| formula | space group | functional | remark | energy of formation [eV per atom] |
|---|---|---|---|---|
| RbLiZnTe2 | P3m1 | optB86b-vdW | - | -0.83 |
| Sc₂CuGa₃ | Fmmm, #69 | r2SCAN meta-GGA | - | -0.60 |
| Fe₂Ga | I4/mcm, #140 | WC | doubtful: it includes the strain energy of another functional's geometry | 0.12 |
| Pb₂TiPoO₆ | R3m, #160 | HSE06 hybrid DFT | - | -1.60 |
| Mn₄InAlC₂ | P6̄m2, #187 | r2SCAN meta-GGA | - | -0.11 |
| Rb₃Re₂O₈ | R3̄m, #166 | r2SCAN meta-GGA | - | -1.98 |
| C15H9N | Fdd2 | r2SCAN+rVV10 | - | 0.21 |
| Mg₃Cu₃In | R3̄m, #166 | MS0 | doubtful: it includes the strain energy of another functional's geometry | -0.06 |
| Sr₂SnGe₃(PO₄)₆ | Cm, #8 | r2SCANh | - | -2.41 |
| ScAuO₂ | P6₃/mmc, #194 | r2SCAN meta-GGA | - | -2.44 |
| TlCaSBr | R3m, #160 | r2SCAN+rVV10 | - | -1.66 |
| Sr₂Au₂Sn₃ | Cmcm, #63 | r2SCAN meta-GGA | - | -0.62 |